Simulation summary

When Mn2RhAu6 (C2/m) is calculated with DFT-r2SCAN, the ΔE_hull is 12 meV per atom, the E_coh is 3.81 eV per atom, the total DOS at the Fermi energy is 0.29 per eV per atom, the bare Sommerfeld coefficient is 6.21 mJ/(mol K²), the crystal density is 15.54 g/cm³ and the SOC-corrected formation energy is -0.215 eV per atom.